{"compound": "Li2PdAl", "space_group": "F-43m, no. 216", "method": "GGA-PBEsol", "lowest optical phonon frequency at Γ (imaginary shown as negative) [cm-1]": 204.7, "mean linear thermal expansivity at 300 K [×10⁻⁶ K⁻¹]": 16.87, "average Grüneisen parameter at 300 K": 1.456, "heat capacity at constant pressure (300 K) [J/(mol K)]": 88.28, "absolute entropy at 298.15 K [J/(mol K)]": 99.24}